DFT results

PbHgZn2S4 in #160 by r²SCAN → volume of the unit cell (hexagonal axes) 584.4 Å³, number of atoms in the cell 24, volume per atom 24.35 Å³
Mg2PtAuGa in #15 by PBEsol → volume of the unit cell (20 atoms) 359.3 Å³, volume per atom 17.97 Å³
FeMoPBi in P3m1 by MACE-MPA-0 (machine-learned potential) → volume of the unit cell (Z = 1) 66.95 Å³
B2 IrAl in Pm-3m by PBE → volume of the unit cell 27.43 Å³, number of formula units Z 1
Pb3C2Ge in #156 by PBEsol → volume of the unit cell 262.5 Å³, number of atoms in the cell 12, volume per atom 21.87 Å³
Ir3Co4 in I4/mmm by PBEsol → volume of the unit cell (Z = 2) 169.0 Å³
Rh4Ir2Pt3 in #12 by r²SCAN → volume of the unit cell (18 atoms) 258.1 Å³
SiGe in #115 by PET-OMat-S (machine-learned potential) → volume of the unit cell 175.7 Å³, number of formula units Z 4
Fe in Fd-3m by PET-OMat-S (machine-learned potential) → volume of the unit cell (24 atoms) 287.9 Å³
AgCuAl2Se4 in I-42m by HSE06 → volume of the unit cell 372.3 Å³, number of atoms in the cell 16
alpha-Sr2VO4 in #139 by r²SCAN → volume of the unit cell 182.8 Å³, number of formula units Z 2
YGaAlN3 in #1 by PBEsol → volume of the unit cell (24 atoms) 305.3 Å³
Mg3Cu2O5 in #71 by PBE → volume of the unit cell (20 atoms) 193.6 Å³
Zr2Nb5Zn in #123 by r²SCAN → volume of the unit cell 150.0 Å³, number of atoms in the cell 8
Ta4Mo7B8 in #71 by PBE → volume of the unit cell (38 atoms) 443.1 Å³
InAl4N5 in Cc by HSE06 → volume of the unit cell 449.6 Å³, number of formula units Z 4
LaOH in #166 by GAM → volume of the unit cell (hexagonal axes) 290.9 Å³, number of formula units Z 6
α-Zn3P2 by r²SCAN → volume of the unit cell 730.8 Å³, number of atoms in the cell 40
FeCoNi in #156 by EAM (force field) → volume of the unit cell 33.50 Å³, number of formula units Z 1, volume per atom 11.17 Å³
Sc3IrAl3Si2 in P-62m by r²SCAN → volume of the unit cell 153.5 Å³, number of formula units Z 1, volume per atom 17.05 Å³
Lu4Ni2C5 in #25 by r²SCAN → volume of the unit cell 143.8 Å³, number of formula units Z 1
Hg2B2O5 in #2 by PBE → volume of the unit cell (18 atoms) 298.7 Å³
LaPdAl3 in I4mm by r²SCAN → volume of the unit cell (10 atoms) 204.5 Å³
3C-Ag by PBEsol → volume of the unit cell (4 atoms) 66.44 Å³